With LDA, we obtain for defect chalcopyrite manganese gallium selenide a unit cell volume (Z = 2) of 325.6 Å³.